Simulation summary

Formula; Space group; Theory; Re(ε) at 633 nm; Imaginary part of the dielectric function at 633 nm
AlPt2ScBa; I-4m2; r2SCAN; -3.1; 17
YPd3Al2; P63/mmc; r2SCAN; -2.2; 7.4
Mn4Zn5; I4/mmm; r2SCAN; 2.0; 22
ZnPd2Ti2; P4/mbm; r2SCAN; -3.8; 27
Ag2Ca2Ba; P21/m; r2SCAN; -8.2; 8.2
CuIrLa2Ge4; Amm2; r2SCAN; -0.14; 16
BiSnAu6; Pmm2; r2SCAN; -13; 23
Sr2ScAg3Sb4; P-4m2; r2SCAN+rVV10; 9.0; 11
Al9Nb3Ti4; P4/mmm; r2SCAN; -1.9; 20
IrPdCuS4; Imma; r2SCAN; 5.6; 11
C15 Pt2Gd; -; r2SCAN; 2.7; 33
AuPt3; R-3m; r2SCAN; -19; 21